First-principles data

| Crystal | Space group | Theory | Energy above hull [meV/atom] | Cohesive energy [eV/atom] | States at Fermi level [per eV per atom] | Unenhanced Sommerfeld coefficient [mJ/(mol K²)] | Density [g/cm³] | Formation energy with spin-orbit coupling [eV/atom] |
|---|---|---|---|---|---|---|---|---|
| BaPd$_3$Te$_2$ | C2/m | r2SCAN meta-GGA | 104 | 3.93 | 0.47 | 6.66 | 8.05 | -0.777 |
| YPt2Cu2 | I4/mmm | r2SCAN meta-GGA | 93 | 5.29 | 0.28 | 3.35 | 11.7 | -0.608 |